Simulation summary

At the r2SCAN+rVV10 level, amorphous Si60Mg40 oxide (remark: a learned potential made the glass) shows an average BEC of Mg of 2.04 e, an average BEC of O of -1.67 e and an average BEC of Si of 3.10 e.
At the r2SCAN+rVV10 level, Se-Ge-Sb glass (23 at.% Ge and 11 at.% Sb, balance Se) (remark: a learned potential made the glass) shows an average BEC of Ge of 2.43 e, an average BEC of Sb of 2.52 e and an average BEC of Se of -1.29 e.